Simulation summary

Formula; Space group; Functional; Remark; Result
La8Ir3AsTe4; R-3m; r2SCAN+rVV10; -; "cell volume (hexagonal axes) 1467 Å³; number of atoms in the cell 48"
InAl2N3; P-3m1; optB88-vdW; -; "cell volume V 59.39 Å³; number of formula units Z 1"
GaAlS3; Cc; r2SCAN+D3(BJ)-ATM; -; "unit cell volume (20 atoms) 430.3 Å³; volume per atom 21.51 Å³"
Pd3Cd2; I4/mmm; GGA-PBEsol; -; "cell volume V (Z = 2) 160.7 Å³; volume per atom 16.07 Å³"
In2GeS5; C2/m; r²SCAN; -; unit cell volume (Z = 4) 739.8 Å³
cubic spinel Ge3N4; -; rev-vdW-DF2; -; volume of the unit cell (56 atoms) 567.3 Å³
Bi2O2Se; I4/mmm; GGA-PBE; -; "volume of the unit cell (10 atoms) 191.3 Å³; volume per atom 19.13 Å³"
KF; Fm-3m; CHGNet 0.3.0 (machine-learned potential); -; "unit cell volume (Z = 4) 163.9 Å³; volume per atom 20.49 Å³"
Zr5N2; C2/c; GGA-PBEsol; -; cell volume V (28 atoms) 470.7 Å³
Al5Sb3Se3; Pmm2; r²SCAN; -; "unit cell volume (Z = 1) 312.7 Å³; volume per atom 28.43 Å³"
HgCdZn; P3m1; r2SCAN+rVV10; -; "unit cell volume 59.52 Å³; number of atoms in the cell 3"
Pb4Ti2Sb2O13; Imm2; r2SCAN+rVV10; -; "volume of the unit cell (42 atoms) 562.8 Å³; volume per atom 13.40 Å³"
RbBF4; I41/amd; r2SCAN+rVV10; -; volume of the conventional unit cell (Z = 4) 390.5 Å³
SrAl2B2O7; R32; r²SCAN; -; "volume of the unit cell (hexagonal axes) 501.9 Å³; number of formula units Z 3"
H2P2ZrO6; P-3m1; LDA; -; "unit-cell volume 131.7 Å³; number of atoms in the cell 11"
PbZnTe2; R3m; HSE06+D3; -; "volume of the conventional unit cell (hexagonal axes) 421.7 Å³; number of atoms in the cell 12"
Cu2GeSSe2; Imm2; GGA-PBEsol; -; "cell volume 240.7 Å³; number of formula units Z 2"
Ni18MnO20; I4/mmm; r2SCAN+U; -; unit-cell volume (Z = 4) 1457 Å³
ZrO2; C2/m; r²SCAN; -; unit cell volume (Z = 8) 357.1 Å³
MoC; Cmcm; GGA-PBEsol; -; volume of the unit cell (Z = 4) 86.52 Å³
Pd7Sn3; C2/m; PET-OMat-S (machine-learned potential); -; unit cell volume (20 atoms) 339.1 Å³
LaAgSb2; P4/nmm; r²SCAN; -; unit cell volume (Z = 2) 215.2 Å³
Rb2ZrBr6; Fm-3m; r2SCAN+D3(BJ); -; "conventional cell volume 1202 Å³; number of formula units Z 4"
Bi2HgTe3; P-3m1; r²SCAN; -; "volume of the unit cell (6 atoms) 215.9 Å³; volume per atom 35.98 Å³"
HfTiIrPd; F-43m; r²SCAN; -; unit cell volume (16 atoms) 264.5 Å³
YbPdIr; Imma; r²SCAN; doubtful: two programs disagree under PBEsol; "conventional cell volume 211.8 Å³; number of formula units Z 4; volume per atom 17.65 Å³"
zinc-blende HgSe; F-43m; PET-MAD-S 1.6+D3(BJ) (machine-learned potential); -; unit cell volume (8 atoms) 234.3 Å³
Zr4RuGa; P4/mcc; r²SCAN; -; "cell volume V 244.5 Å³; number of formula units Z 2"
TiTaMoIr; F-43m; GGA-PBEsol; -; "unit-cell volume 246.2 Å³; number of atoms in the cell 16; volume per atom 15.39 Å³"
Li18Sn5Si3; P3m1; PET-OMat-S (machine-learned potential); -; "unit cell volume 454.7 Å³; number of formula units Z 1"
Na2HgSiS4; I-42m; MACE-MPA-0 (machine-learned potential); -; "cell volume (16 atoms) 404.5 Å³; volume per atom 25.28 Å³"
ordered GaP0.8As0.2; R3m; HISS; -; "volume of the conventional unit cell (hexagonal axes) 614.0 Å³; number of atoms in the cell 30"